Formula, Symmetry, Theory, Lowest Γ-point optical phonon frequency from a machine-learned potential (negative if imaginary) [cm^-1], ML-potential frequency of the top Gamma-point phonon excluding the LO shift [cm^-1], "Lowest cell-doubling zone-boundary phonon frequency (MLIP, imaginary modes shown as negative) [cm^-1]", "Frequency of the most unstable phonon mode with a machine-learned interatomic potential (negative, or 0 if all modes are stable) [cm^-1]", Upper limit of the phonon spectrum predicted by an ML potential [cm^-1], Average phonon frequency from a machine-learning interatomic potential [cm^-1]
tetragonal CoPb, "P4/nmm, #129", "PET-OMat, harmonic, on a structure that the potential relaxed and DFT didn't", 8, 257, 4, 0, 265, 116